Formula; Space group; Functional; Reflectivity at 450 nm [%]; Reflectivity at 550 nm [%]; Reflectivity at 633 nm [%]; Reflectivity at 650 nm [%]
DyTl3; Pm-3m; DFT-r2SCAN; 65; 72; 76; 75
Ti3Co2Sn3; P-62m; DFT-r2SCAN; 52; 51; 53; 53
Sc3Pt2Zn; P-3m1; DFT-r2SCAN; 26; 43; 55; 57
LuCoGa5; P4/mmm; DFT-r2SCAN; 63; 52; 51; 51
Nb4AlC2; Cmcm; DFT-r2SCAN; 48; 51; 53; 53
LiLaSb2; P4/nmm; r²SCAN+rVV10; 44; 37; 37; 36
SrTaO3; Imma; DFT-r2SCAN; 5; 15; 77; 82
VCrCoSi; F-43m; DFT-r2SCAN; 68; 52; 51; 52
LaY2Ir7Cu2; R-3m; DFT-r2SCAN; 57; 62; 68; 69
Pd5Pt2Cu5; C2/m; DFT-r2SCAN; 58; 63; 66; 67
PdPt2P; Cmcm; DFT-r2SCAN; 47; 54; 57; 57
BaRhIr2Ga4; R-3m; DFT-r2SCAN; 44; 52; 48; 47
Hf8C3N2; C2/m; DFT-r2SCAN; 44; 49; 50; 50
Sr2MgCu3Ge4; P-4m2; DFT-r2SCAN; 37; 42; 58; 60
CaNi2RuGa4; R-3m; DFT-r2SCAN; 44; 51; 60; 61
CaCu3Zn2; Cmcm; DFT-r2SCAN; 66; 72; 75; 75
Zr2WIn; P4/mmm; DFT-r2SCAN; 52; 50; 50; 50
Sr2PdCu3As4; P-4m2; DFT-r2SCAN; 32; 28; 49; 51
Sr2MgAu; Amm2; DFT-r2SCAN; 64; 64; 71; 72
TiNiRuRh; Pmmm; DFT-r2SCAN; 66; 67; 64; 64
Pd3CuGa; Cmcm; DFT-r2SCAN; 51; 57; 61; 61
Y2Ir4InSn3; P-4m2; DFT-r2SCAN; 45; 50; 50; 50
Zr4Ru2In5; P2/m; DFT-r2SCAN; 50; 54; 55; 56
MgCu2Al5; Immm; DFT-r2SCAN; 80; 75; 74; 75
Ca2Ni4Ge3; Cmce; DFT-r2SCAN; 44; 53; 58; 59
MnNi3Zn2; P4/mmm; DFT-r2SCAN; 45; 52; 58; 59
Mg7Al3; C2/m; DFT-r2SCAN; 87; 86; 85; 85
CoVSe4; Cm; r²SCAN+rVV10; 40; 44; 44; 44
9R Li; R-3m; DFT-r2SCAN; 94; 94; 94; 93
VNiRhGa; I-4m2; DFT-r2SCAN; 58; 57; 55; 54
ScHf2N3; P-3m1; DFT-r2SCAN; 44; 88; 92; 92
Y2PdGa10; I4/mmm; DFT-r2SCAN; 62; 63; 63; 64